Calculated properties

Compound; Symmetry; Functional; Remark; Result
SrZnBiH; P3m1; HSE06; -; "cell volume V 90.56 Å³; number of atoms in the cell 4; volume per atom 22.64 Å³"
Sc2InGaN4; Amm2; PBEsol; -; "conventional cell volume 221.0 Å³; number of atoms in the cell 16"
Sr2BaPbTe4; P2/m; r2SCAN; -; unit cell volume (Z = 1) 309.7 Å³
GaRhF6; R-3; r2SCAN; -; unit cell volume (hexagonal axes, Z = 3) 278.4 Å³
V3Cr; Fm-3m; BLYP; -; conventional cell volume (16 atoms) 212.2 Å³
Mg3SSe2; P3m1; MACE-MPA-0 (machine-learned potential); -; "unit-cell volume 310.0 Å³; number of formula units Z 2"
SrLa3Zn2; P4/mmm; r2SCAN; -; unit cell volume (6 atoms) 199.1 Å³
TaNbAsBi; Pmm2; vdW-DF3-opt1; -; "cell volume V 160.1 Å³; number of atoms in the cell 8; volume per atom 20.01 Å³"
Sr3Mn2CmO8; Amm2; r2SCAN+U; -; "unit-cell volume 365.1 Å³; number of atoms in the cell 28; volume per atom 13.04 Å³"
MgCdZn2O4; P3m1; r2SCAN+D3(BJ); -; "unit cell volume 101.6 Å³; number of formula units Z 1"
InGaAl2Sb4; R3m; SevenNet-l3i5 (machine-learned potential); -; "cell volume (hexagonal axes) 759.5 Å³; number of formula units Z 3; volume per atom 31.65 Å³"
NaAg8Al4; I4/mmm; r2SCAN; -; "cell volume 457.6 Å³; number of formula units Z 2"
rhombohedral Bi2Se3; R-3m; r2SCAN+rVV10; -; "unit-cell volume (hexagonal axes) 436.4 Å³; number of formula units Z 3"
GaAl4Sb5; R3m; HSE06; -; "volume of the unit cell (hexagonal axes) 879.0 Å³; number of formula units Z 3"
CrO2; I-42d; r2SCAN+U; -; "cell volume V 200.9 Å³; number of formula units Z 4; volume per atom 16.74 Å³"
Ru2Co2Zn2SiGe; P-4m2; PET-OMat-S (machine-learned potential); -; unit cell volume (8 atoms) 100.1 Å³
fluorite-type LaH2; -; r2SCAN; -; "cell volume V 181.8 Å³; number of atoms in the cell 12"
HfSi2C3; I-4m2; PET-OMat-S (machine-learned potential); -; "conventional cell volume 147.1 Å³; number of formula units Z 2"
Pb2BiVO6; P4/mmm; MACE-MPA-0 (machine-learned potential); not the ground state; volume of the conventional unit cell (Z = 1) 147.7 Å³
C10H4Br4N2; Cc; PET-MAD-S 1.6+D3(BJ) (machine-learned potential); -; "volume of the unit cell 1208 Å³; number of formula units Z 4"
PtCuAl2; I-4m2; vdW-DF; -; "unit cell volume 117.7 Å³; number of atoms in the cell 8; volume per atom 14.71 Å³"
Ba4SbTe2I; I4/mmm; MS-PBEl; -; "unit-cell volume 733.3 Å³; number of formula units Z 2"
AgPb2Br5; C2/c; r2SCAN+rVV10; -; cell volume (Z = 4) 924.5 Å³
In3Al2P3As2; Imm2; PBEsol; -; "cell volume 485.6 Å³; number of formula units Z 2"
BaCaZr2O6; Pmm2; SevenNet-l3i5 (machine-learned potential); -; "unit cell volume 150.5 Å³; number of atoms in the cell 10"
Cu4Si2SeS5; Cm; r2SCAN; -; "unit cell volume 431.2 Å³; number of formula units Z 2"
HfGe3O8; Pmmm; SevenNet-0 (machine-learned potential); -; "cell volume 126.4 Å³; number of formula units Z 1"
FeSiB; Cmcm; r2SCAN; -; "conventional cell volume (12 atoms) 119.8 Å³; volume per atom 9.980 Å³"
theta-TaN; P-6m2; WC; -; unit-cell volume (2 atoms) 21.38 Å³
Au2InSn2Sb; P-4m2; r2SCAN+SOC; -; "volume of the conventional unit cell 150.9 Å³; number of atoms in the cell 6"
In4AlP2Sb3; R3m; PBEsol; -; "unit-cell volume (hexagonal axes) 890.6 Å³; number of formula units Z 3"
BaZn4La; F-43m; HSE12; -; "unit cell volume 566.7 Å³; number of formula units Z 4"